First-principles data

| Formula | Symmetry | System | Functional | Remark | Result |
|---|---|---|---|---|---|
| CeHgBr6 | P-31m | - | r²SCAN | - | r2SCAN gap without the coupling 1.22 eV |
| K2SrPuF8 | I-4m2 | - | r2SCAN+U | - | energy above hull 5 meV/atom; density 4.75 g/cm³ |
| Bi5Sb7 | Cm | (010) facet, 13.2 Å thick | r2SCAN+SOC | doubtful: it includes the strain energy of another functional's geometry | surface energy 0.42 J/m2 |
| Ba2Ag6InAl | C2/m | - | r²SCAN | - | colour CIELAB (L*) 84; colour CIELAB (a*) -4; colour CIELAB (b*) 9; colour CIELAB (C*) 10 |